We ran DFT (r2SCAN) on orthorhombic Ga5RhSc3 (Amm2) and found that its resistivity times mean free path along worst axis is 41.6 ×10⁻¹⁶ Ω m².

We ran DFT (r2SCAN) on tetragonal SnPtMg2La (I4mm) and found that its resistivity times mean free path along worst axis is 18.6 ×10⁻¹⁶ Ω m².

When rhombohedral Ti3MnCu2S8 (R-3m) is calculated with DFT (r2SCAN), the resistivity times mean free path along worst axis is 47.4 ×10⁻¹⁶ Ω m² and the spin polarisation of current is 71 %.

When monoclinic ZnIrRh2 (Cm) is calculated with DFT (r2SCAN), the resistivity times mean free path along worst axis is 15.6 ×10⁻¹⁶ Ω m².

We ran DFT (r2SCAN) on orthorhombic ReThB4 (Cmmm) and found that its resistivity times mean free path along worst axis is 36.7 ×10⁻¹⁶ Ω m².

When monoclinic TaTeS (P2_1/m) is calculated with r2SCAN+rVV10, the resistivity times mean free path along worst axis is 82.2 ×10⁻¹⁶ Ω m².

We ran r2SCAN+rVV10 on orthorhombic Bi5InLa2 (Cmmm) and found that its resistivity times mean free path along worst axis is 19.5 ×10⁻¹⁶ Ω m².

When triclinic Al2GaV6 (P-1) is calculated with DFT (r2SCAN), the resistivity times mean free path along worst axis is 24.9 ×10⁻¹⁶ Ω m².

When V2S3 (P-1) is calculated with DFT (r2SCAN), the resistivity times mean free path along worst axis is 456 ×10⁻¹⁶ Ω m².

We ran DFT (r2SCAN) on orthorhombic SnRh4As3 (Imm2) and found that its resistivity times mean free path along worst axis is 27.8 ×10⁻¹⁶ Ω m².

When orthorhombic Sn3Mg5Ba2 (Ibam) is calculated with DFT (r2SCAN), the resistivity times mean free path along worst axis is 80.8 ×10⁻¹⁶ Ω m².

When tetragonal Mo2WTa (P4/mmm) is calculated with DFT (r2SCAN), the resistivity times mean free path along worst axis is 8.63 ×10⁻¹⁶ Ω m².

When Ti8Co3Al4 (P-4m2) is calculated with DFT (r2SCAN), the resistivity times mean free path along worst axis is 72.9 ×10⁻¹⁶ Ω m² and the spin polarisation of current is 1 %.

We ran r2SCAN+rVV10 on monoclinic GaY4Te2Se (P2/m) and found that its resistivity times mean free path along worst axis is 30.3 ×10⁻¹⁶ Ω m².

We ran DFT (r2SCAN) on tetragonal Zn2RuHf3 (P4/mmm) and found that its resistivity times mean free path along worst axis is 50.8 ×10⁻¹⁶ Ω m².

We ran DFT (r2SCAN) on tetragonal AlAg (P4/nmm) and found that its resistivity times mean free path along worst axis is 14.1 ×10⁻¹⁶ Ω m².

We ran DFT (r2SCAN) on Li4Si2H (Cmmm) and found that its resistivity times mean free path along worst axis is 107 ×10⁻¹⁶ Ω m².

We ran DFT (r2SCAN) on Sc2Ni2Zn (Immm) and found that its resistivity times mean free path along worst axis is 23.1 ×10⁻¹⁶ Ω m².

We ran DFT (r2SCAN) on orthorhombic VNbP (Pnma) and found that its resistivity times mean free path along worst axis is 14.9 ×10⁻¹⁶ Ω m².

When CuNi3Se4 (P-4m2) is calculated with DFT (r2SCAN), the resistivity times mean free path along worst axis is 28.7 ×10⁻¹⁶ Ω m².

We ran DFT (r2SCAN) on orthorhombic Ru3NbSc2 (Cmmm) and found that its resistivity times mean free path along worst axis is 18.5 ×10⁻¹⁶ Ω m².

When Sc2Pt4GaSi3 (P-4m2) is calculated with DFT (r2SCAN), the resistivity times mean free path along worst axis is 16.2 ×10⁻¹⁶ Ω m².

We ran DFT (r2SCAN) on AlRhO2 (P63/mmc) and found that its resistivity times mean free path along worst axis is 79.3 ×10⁻¹⁶ Ω m² and its spin polarisation of current is 10 %.

We ran DFT (r2SCAN) on monoclinic GaNiY2 (P2_1/m) and found that its resistivity times mean free path along worst axis is 31.5 ×10⁻¹⁶ Ω m².

When hexagonal AlRhTi (P-62m) is calculated with DFT (r2SCAN), the resistivity times mean free path along worst axis is 51.2 ×10⁻¹⁶ Ω m².

We ran DFT (r2SCAN) on MnFe3P4 (Pm) and found that its resistivity times mean free path along worst axis is 66.9 ×10⁻¹⁶ Ω m².

When TiNb2Te4 (C2/m) is calculated with DFT (r2SCAN), the resistivity times mean free path along worst axis is 72.9 ×10⁻¹⁶ Ω m² and the spin polarisation of current is 27 %.

We ran DFT (r2SCAN) on hexagonal InCo4Sc (P6_3mc) and found that its resistivity times mean free path along worst axis is 18.8 ×10⁻¹⁶ Ω m² and its spin polarisation of current is 34 %.

When tetragonal Ag2Mg9Ba (I4_1/amd) is calculated with DFT (r2SCAN), the resistivity times mean free path along worst axis is 38.2 ×10⁻¹⁶ Ω m².

We ran DFT (r2SCAN) on monoclinic ZnAu6Sr2Ge (C2/m) and found that its resistivity times mean free path along worst axis is 33.7 ×10⁻¹⁶ Ω m².

When rhombohedral InAu4MgSc2 (R-3m) is calculated with DFT (r2SCAN), the resistivity times mean free path along worst axis is 15.9 ×10⁻¹⁶ Ω m².

When tetragonal AuAg2Y3 (P4/mmm) is calculated with DFT (r2SCAN), the resistivity times mean free path along worst axis is 14.6 ×10⁻¹⁶ Ω m².